F6 Hg1 I1 P1 (space group P1, no. 1) by r2SCAN+rVV10 -> EFG V_zz (P) -0.70 ×10²¹ V/m², quadrupole asymmetry parameter for phosphorus 0.20, EFG V_zz (I) -75.8 ×10²¹ V/m², quadrupole asymmetry parameter for iodine 0.87, magnitude of C_Q(I) 1261 MHz, frequency of the uppermost I NQR line 341 MHz
lead magnesium bromide (Pb2MgBr6) (space group C2/m, no. 12) by r2SCAN+rVV10 -> EFG V_zz (Pb) 6.62 ×10²¹ V/m², quadrupole asymmetry parameter for lead 0.93, EFG V_zz (Mg) 0.37 ×10²¹ V/m², quadrupole asymmetry parameter for magnesium 0.09, magnitude of C_Q(Mg) 1.80 MHz, frequency of the uppermost Mg NQR line 0.540 MHz
barium magnesium tantalum oxide (Ba2MgTaO6) (space group Fm-3m, no. 225) by DFT-r2SCAN -> EFG V_zz (Ba) 0.00 ×10²¹ V/m², EFG V_zz (Mg) 0.00 ×10²¹ V/m², EFG V_zz (Ta) 0.00 ×10²¹ V/m², EFG V_zz (O) -1.67 ×10²¹ V/m², quadrupole asymmetry parameter for oxygen 0.00, magnitude of C_Q(O) 1.03 MHz
intermetallic Ti8Ni3Pd (space group P4/mmm, no. 123) by DFT-r2SCAN -> EFG V_zz (Pd) -4.27 ×10²¹ V/m², quadrupole asymmetry parameter for palladium 0.00, magnitude of C_Q(Pd) 68.1 MHz, frequency of the uppermost Pd NQR line 20.4 MHz
Tl2Ag2HfSe4 (space group C2/m) by r2SCAN+rVV10 -> EFG V_zz (Tl) -4.88 ×10²¹ V/m², quadrupole asymmetry parameter for thallium 0.36, EFG V_zz (Ag) -1.93 ×10²¹ V/m², quadrupole asymmetry parameter for silver 0.25, EFG V_zz (Hf) 9.46 ×10²¹ V/m², quadrupole asymmetry parameter for hafnium 0.80
zirconium tin selenide (ZrSnSe3) (space group Pnma, no. 62) by r2SCAN+rVV10 -> EFG V_zz (Zr) -1.96 ×10²¹ V/m², quadrupole asymmetry parameter for zirconium 0.29, magnitude of C_Q(Zr) 8.34 MHz, frequency of the uppermost Zr NQR line 2.46 MHz, EFG V_zz (Sn) -10.1 ×10²¹ V/m², quadrupole asymmetry parameter for tin 0.58
Bi2 Ge1 La4 Se1 (space group P2/m, no. 10) by r2SCAN+rVV10 -> EFG V_zz (Ge) -0.97 ×10²¹ V/m², quadrupole asymmetry parameter for germanium 0.45, magnitude of C_Q(Ge) 4.58 MHz, frequency of the uppermost Ge NQR line 0.751 MHz, EFG V_zz (Se) 2.11 ×10²¹ V/m², quadrupole asymmetry parameter for selenium 0.85
intermetallic Ti8MoGa2 (space group Immm, no. 71) by DFT-r2SCAN -> EFG V_zz (Mo) -21.6 ×10²¹ V/m², quadrupole asymmetry parameter for molybdenum 0.18, magnitude of C_Q(Mo) 11.5 MHz, frequency of the uppermost Mo NQR line 3.43 MHz, EFG V_zz (Ga) 2.11 ×10²¹ V/m², quadrupole asymmetry parameter for gallium 0.74